formula  space group  functional  result
Ga2Se5  I4/m  SevenNet-0 (machine-learned potential)  C44 14.10 GPa; VRH Poisson's ratio 0.218; longitudinal wave velocity of the polycrystalline aggregate 2.784 km s⁻¹; aggregate shear-wave velocity VS 1.672 km s⁻¹; Debye temperature (elastic) 184.2 K
C₂SiTi₂W  P6₃/mmc  PET-OMat-S (machine-learned potential)  C44 142.3 GPa; VRH Poisson's ratio 0.255; longitudinal wave velocity of the polycrystalline aggregate 6.964 km s⁻¹; aggregate shear-wave velocity VS 3.994 km s⁻¹; Debye temperature (elastic) 575.3 K
CdPb₂S₂Se  P-3m1  PET-OMat-S (machine-learned potential)  C44 23.59 GPa; VRH Poisson's ratio 0.345; longitudinal wave velocity of the polycrystalline aggregate 3.319 km s⁻¹; aggregate shear-wave velocity VS 1.616 km s⁻¹; Debye temperature (elastic) 183.0 K
Co₂Ga₄Sc  R-3m  MACE-MPA-0 (machine-learned potential)  C44 45.86 GPa; VRH Poisson's ratio 0.298; longitudinal wave velocity of the polycrystalline aggregate 4.962 km s⁻¹; aggregate shear-wave velocity VS 2.661 km s⁻¹; Debye temperature (elastic) 359.4 K
CsNa₂O₈P₂Sc  P-3m1  SevenNet-l3i5 (machine-learned potential)  C44 42.12 GPa; VRH Poisson's ratio 0.258; longitudinal wave velocity of the polycrystalline aggregate 5.823 km s⁻¹; aggregate shear-wave velocity VS 3.324 km s⁻¹; Debye temperature (elastic) 454.5 K
Ag₂Al₃FeGa₃  P-62m  MACE-MPA-0 (machine-learned potential)  C44 19.20 GPa; VRH Poisson's ratio 0.379; longitudinal wave velocity of the polycrystalline aggregate 4.056 km s⁻¹; aggregate shear-wave velocity VS 1.788 km s⁻¹; Debye temperature (elastic) 239.8 K
Au₅In  R32  PET-OMat-S (machine-learned potential)  C44 20.99 GPa; VRH Poisson's ratio 0.428; longitudinal wave velocity of the polycrystalline aggregate 2.922 km s⁻¹; aggregate shear-wave velocity VS 1.037 km s⁻¹; Debye temperature (elastic) 132.5 K
CdMn₂O₆Zr  R3  DFT-PBEsol  C44 49.47 GPa; maximum local spin moment 3.776 μ_B; VRH Poisson's ratio 0.344; longitudinal wave velocity of the polycrystalline aggregate 6.206 km s⁻¹; aggregate shear-wave velocity VS 3.026 km s⁻¹; Debye temperature (elastic) 453.0 K